r2SCANh run on Ba9 Cd4 Sb8 Te1 (Pbam) finished: unit cell volume = 1675 Å³, number of atoms in the cell = 44
r2SCAN+rVV10 run on TiSn3O5 (C2/m) finished: volume of the unit cell = 590.0 Å³, number of atoms in the cell = 36
LDA run on Al3 Fe1 Ir4 (P4/mmm) finished: unit cell volume (8 atoms) = 105.0 Å³
PBE run on cubic barium metastannate (Pm-3m) finished: unit cell volume (5 atoms) = 73.08 Å³, volume per atom = 14.62 Å³
r2SCAN run on Ba2 Bi1 H1 (P4/nmm) finished: conventional cell volume (8 atoms) = 267.0 Å³, volume per atom = 33.37 Å³
r2SCAN+rVV10 run on Cd3Al2Ge3O12 garnet finished: volume of the conventional unit cell (Z = 8) = 1750 Å³, volume per atom = 10.94 Å³
r2SCAN run on Ca2RhSi (Cmcm) finished: unit cell volume (Z = 4) = 351.4 Å³
r2SCAN run on Ba2 Bi1 O6 Os1 (R-3) finished: cell volume (hexagonal axes, 30 atoms) = 461.7 Å³, volume per atom = 15.39 Å³
PET-OMat-S (machine-learned potential) run on Fe1 Ni5 (Cmmm) finished: volume of the conventional unit cell (12 atoms) = 130.9 Å³, volume per atom = 10.91 Å³
SevenNet-l3i5 (machine-learned potential) run on Al1 Bi1 O6 Sn2 (Fm-3m) finished: cell volume = 525.2 Å³, number of formula units Z = 4, volume per atom = 13.13 Å³
r2SCAN run on IrSe2 (Pnma) finished: volume of the unit cell = 475.4 Å³, number of atoms in the cell = 24
HSE06 run on ZrNbNi12Sb2 (I4/mmm) finished: conventional cell volume = 397.0 Å³, number of formula units Z = 2
r2SCAN+D3(BJ) run on Ag1 Ca1 I1 Te1 (R-3m) finished: volume of the unit cell (hexagonal axes) = 773.0 Å³, number of atoms in the cell = 24
MACE-MPA-0 (machine-learned potential) run on Cu3 Mg3 S4 Te2 (P3m1) finished: unit cell volume = 280.6 Å³, number of atoms in the cell = 12
SevenNet-l3i5 (machine-learned potential) run on Ni2 Ta1 (I4/mmm) finished: unit cell volume = 79.31 Å³, number of atoms in the cell = 6
r2SCAN run on anatase hafnium(IV) oxide finished: cell volume = 165.7 Å³, number of atoms in the cell = 12
r2SCAN run on F1 Se1 Zn1 (C2) finished: cell volume V = 251.8 Å³, number of formula units Z = 4
r2SCAN run on Pd6 Sb2 Si1 (P-62m) finished: conventional cell volume (9 atoms) = 148.4 Å³
PBEsol run on Al3 Cd2 V1 Zn1 (C2/m) finished: conventional cell volume (Z = 2) = 245.6 Å³
CHGNet 0.3.0 (machine-learned potential) run on Al1 B1 V1 (Cmcm) finished: unit cell volume = 133.3 Å³, number of formula units Z = 4
PBE run on Pd (Fm-3m) finished: unit cell volume (4 atoms) = 61.03 Å³
HSE06 run on CaLaPdCu (F-43m) finished: unit cell volume (Z = 4) = 380.4 Å³
PET-OMat-S (machine-learned potential) run on MnFe2Ge (P4/mmm) finished: volume of the conventional unit cell = 48.90 Å³, number of formula units Z = 1
PW91 run on Pd1 Pt3 (P4/mmm) finished: unit cell volume (Z = 1) = 62.49 Å³